compound; space group; system; method; result
Li2TaVS4; Amm2; -; r²SCAN; "lattice constant a 12.75 Å; lattice constant b 3.303 Å; lattice constant c 5.718 Å; density 5.158 g/cm³; mean distance to the nearest neighbour 2.459 Å; mean distance from Ta to its 6 nearest neighbours 2.482 Å"
EuCdGeS4; Ama2; -; vdW-DF-cx; spin moment of Eu 6.72 μB
Y4BSe3; Cmmm; -; r2SCAN+rVV10; calculated band gap 0.00 eV
Co7NiSi16; Fm-3m; (110) surface, ending in Co4Si8 over Co3NiSi8; r²SCAN; work function 4.97 eV